| formula | theory | remark | result |
|---|---|---|---|
| Si2N2O (110)/cubic ZrO2 (110) junction | r²SCAN+rVV10 with HSE06 band edges | - | hole barrier from Si2N2O into ZrO2 0.46 eV; electron barrier from ZrO2 into Si2N2O 2.12 eV |
| Sc2S3 (001)/Ar (110) junction | r²SCAN+rVV10 with HSE06 band edges | - | hole barrier from Sc2S3 into Ar 5.63 eV; electron barrier from Ar into Sc2S3 -2.85 eV |
| monoclinic BiVO4 (010)/SnSb2Te4 (0001) junction | r²SCAN+rVV10 with HSE06 band edges | - | hole barrier from BiVO4 into SnSb2Te4 -2.69 eV; electron barrier from SnSb2Te4 into BiVO4 0.226 eV |
| HoAuSn (110)/trigonal SiO2 (01-11) junction | r²SCAN+rVV10 with HSE06 band edges | 4f levels left out | hole barrier from HoAuSn into SiO2 5.14 eV; electron barrier from SiO2 into HoAuSn -2.69 eV |
| Tl2O (0001)/SrO (100) junction | r²SCAN+rVV10 with HSE06 band edges | - | hole barrier from Tl2O into SrO 0.186 eV; electron barrier from SrO into Tl2O -3.63 eV |
| BaMg2As2 (10-11)/Ba3P2O8 (01-15) junction | r²SCAN+rVV10 with HSE06 band edges | - | hole barrier from BaMg2As2 into Ba3P2O8 3.73 eV; electron barrier from Ba3P2O8 into BaMg2As2 -1.75 eV |
| Ba4Ta2O9 (10-12)/Mg2SiO4 (100) junction | r²SCAN+rVV10 with HSE06 band edges | - | hole barrier from Ba4Ta2O9 into Mg2SiO4 0.67 eV; electron barrier from Mg2SiO4 into Ba4Ta2O9 -0.51 eV |